Q: What does phonons at Γ and the response to a field (r²SCAN+rVV10) give for Au3AsS3 (R3c, rhombohedral) (temperature: 600, carriers: electrons, doping: 19)?
A: The static dielectric constant ε_s (AMSET input) is 10.2 and the effective polar phonon energy is 23 meV.

Task: estimate the phonons at Γ and the response to a field (r²SCAN+rVV10) result for YCuTe2 (P3m1, trigonal) (temperature: 600, bands: hse06, carriers: electrons, doping: 19).
Answer: static dielectric constant ε_s (AMSET input) 16.6 and effective polar phonon energy 22 meV

Task: estimate the phonons at Γ and the response to a field (r²SCAN+rVV10) result for Ba2GeP2 (P2_1/c, monoclinic).
Answer: static dielectric constant ε_s (AMSET input) 16.8 and effective polar phonon energy 24 meV

Q: What does phonons at Γ and the response to a field (r²SCAN+rVV10) give for ordered CuGa0.5Al0.5Te2 (I-4, tetragonal) (temperature: 600, bands: hse06, carriers: electrons, doping: 19)?
A: The static dielectric constant ε_s (AMSET input) is 11.6 and the effective polar phonon energy is 29 meV.

Q: What does phonons at Γ and the response to a field (r²SCAN+rVV10) give for Ag3NbSe4 (P-43m, cubic) (temperature: 900, bands: hse06, carriers: electrons, doping: 19)?
A: The static dielectric constant ε_s (AMSET input) is 5.9 and the effective polar phonon energy is 23 meV.

Q: What does phonons at Γ and the response to a field (r²SCAN+rVV10) give for La2GeCl2 (R-3m, rhombohedral) (temperature: 900, bands: hse06, carriers: holes, doping: 19)?
A: The static dielectric constant ε_s (AMSET input) is 25.7 and the effective polar phonon energy is 25 meV.

Task: estimate the phonons at Γ and the response to a field (r²SCAN) result for Na2UTeO7 (Ama2, orthorhombic).
Answer: static dielectric constant ε_s (AMSET input) 12.8 and effective polar phonon energy 53 meV

Q: What does phonons at Γ and the response to a field (r²SCAN) give for NaCu3TiSe4 (P-43m, cubic) (temperature: 900, bands: hse06, carriers: electrons, doping: 19)?
A: The static dielectric constant ε_s (AMSET input) is 7.2 and the effective polar phonon energy is 29 meV.